Fm-3m LiBr(100) on I-42d CaGeN2(001) | r²SCAN+rVV10 with HSE06 band edges | valence band step from CaGeN$_2$ to LiBr: -1.28 eV | conduction band step from CaGeN$_2$ to LiBr: 0.845 eV
SnO$_2$ (110)/ZnO (10-10) interface | r²SCAN+rVV10 with HSE06 band edges | valence band step from ZnO to SnO$_2$: -1.29 eV | conduction band step from ZnO to SnO$_2$: -0.96 eV [experiment: the interface of ZnO with SnO2: valence band offset 0 eV (in size)]
Ho$_2$O$_3$ (100)/GeAsSe (001) interface | r²SCAN+rVV10 with HSE06 band edges (remark: 4f levels left out) | valence band step from GeAsSe to Ho$_2$O$_3$: -0.121 eV | conduction band step from GeAsSe to Ho$_2$O$_3$: 3.14 eV
InP (100)/MgGeAs$_2$ (001) interface | r²SCAN+rVV10 with dielectric-dependent hybrid r²SCAN band edges (remark: not checked against measurements) | valence band step from MgGeAs$_2$ to InP: -0.19 eV | conduction band step from MgGeAs$_2$ to InP: -0.34 eV
I-43d Sc4C3(100) on P-1 HfZrO4(001) [baddeleyite (001)] | r²SCAN+rVV10 with HSE06 band edges | valence band step from HfZrO$_4$ to Sc$_4$C$_3$: 3.67 eV | conduction band step from HfZrO$_4$ to Sc$_4$C$_3$: -0.73 eV
R-3m RbYS2(10-11) on P42/mnm SnO2(100) | r²SCAN+rVV10 with HSE06 band edges | valence band step from SnO$_2$ to RbYS$_2$: 2.28 eV | conduction band step from SnO$_2$ to RbYS$_2$: 2.65 eV
Lu$_2$O$_3$ (110)/cubic HfO$_2$ (110) interface | r²SCAN+rVV10 with HSE06 band edges | valence band step from HfO$_2$ to Lu$_2$O$_3$: -0.395 eV | conduction band step from HfO$_2$ to Lu$_2$O$_3$: -0.111 eV
Cu2ZnGeS4(110)/Y3GaO6(110) heterostructure | r²SCAN+rVV10 with HSE06 band edges | valence band step from Y$_3$GaO$_6$ to Cu$_2$ZnGeS$_4$: 1.29 eV | conduction band step from Y$_3$GaO$_6$ to Cu$_2$ZnGeS$_4$: -2.48 eV
SrNb$_2$O$_6$ (010)/InAs (110) interface | r²SCAN+rVV10 with HSE06 band edges | valence band step from InAs to SrNb$_2$O$_6$: -3.16 eV | conduction band step from InAs to SrNb$_2$O$_6$: 1.06 eV
F-43m BeTe(110) on I-4 ZnAl2Te4(100) | r²SCAN+rVV10 with HSE06 band edges | valence band step from ZnAl$_2$Te$_4$ to BeTe: 0.55 eV | conduction band step from ZnAl$_2$Te$_4$ to BeTe: 0.73 eV
MgGeP$_2$ (001)/Si (100) interface, coincidence cell 3 | r²SCAN+rVV10 (remark: this method missed its lab check) | valence band step from Si to MgGeP$_2$: -0.19 eV | conduction band step from Si to MgGeP$_2$: 0.75 eV
AlP (110)/Y$_6$WO$_{12}$ (10-11) interface, coincidence cell 3 | r²SCAN+rVV10 with HSE06 band edges | valence band step from Y$_6$WO$_{12}$ to AlP: 2.57 eV | conduction band step from Y$_6$WO$_{12}$ to AlP: 0.421 eV
rhombohedral Al$_2$O$_3$ (0001)/CaMg$_2$N$_2$ (0001) interface | r²SCAN+rVV10 with HSE06 band edges | valence band step from CaMg$_2$N$_2$ to Al$_2$O$_3$: -4.68 eV | conduction band step from CaMg$_2$N$_2$ to Al$_2$O$_3$: 0.212 eV
CdF$_2$ (110)/Ba$_2$TiO$_4$ (10-1) interface | r²SCAN+rVV10 with HSE06 band edges | valence band step from Ba$_2$TiO$_4$ to CdF$_2$: -3.25 eV | conduction band step from Ba$_2$TiO$_4$ to CdF$_2$: -3.79 eV
Zn$_3$P$_2$ (001)/InGaP$_2$ (001) [zincblende (100)] interface | r²SCAN+rVV10 with HSE06 band edges | valence band step from InGaP$_2$ to Zn$_3$P$_2$: 0.65 eV | conduction band step from InGaP$_2$ to Zn$_3$P$_2$: 0.04 eV
InSe (0001) [P6$_3$/mmc]/Sr$_3$P$_2$O$_8$ (0001) interface | r²SCAN+rVV10 with HSE06 band edges | valence band step from Sr$_3$P$_2$O$_8$ to InSe: 0.0629 eV | conduction band step from Sr$_3$P$_2$O$_8$ to InSe: -6.35 eV